DFT results

| Formula | Symmetry | Theory | Heat of formation [eV per atom] | measured |
|---|---|---|---|---|
| ordered Mg₀.₆Cd₀.₄O | P2₁/m, No. 11 | r2SCAN | -2.2 | - |
| CH7P7Se4 | Pc | r2SCAN+D3(BJ) | 0.1 | - |
| Pb7O4(BO3)Br3 | C2/c | r2SCAN+D3 | -1.5 | - |
| Sc4Co4Ge7 | I4/mmm | r2SCAN | -0.6 | - |
| LaRhCuGa2 | P4/nmm | r2SCAN | -0.7 | - |
| bismuth magnesium telluride Bi₂MgTe₄ | R3̄m, No. 166 | r2SCAN+rVV10 | -0.5 | - |
| strontium calcium yttrium telluride Sr₃Ca₂YTe₆ | C2/m, No. 12 | r2SCAN+rVV10 | -1.9 | - |
| Zr₅Hf₂C₃N₄ | R3m, No. 160 | PET-OMat-S (machine-learned potential) | -1.5 | - |
| Na-Pm-Pt compound NaPmPt₄ | F4̄3m, No. 216 | r2SCAN | -0.9 | - |
| Rb2Sn2PBi | P3m1 | PBEsol | -0.3 | - |
| Fe-Co-Pt-Ni compound Fe₂Co₃Pt₂Ni | Pmm2, No. 25 | r2SCAN | -0.2 | - |
| orthorhombic chromium monoboride | - | r2SCAN | -0.4 | formation enthalpy -75.4 kJ/mol (orthorhombic) |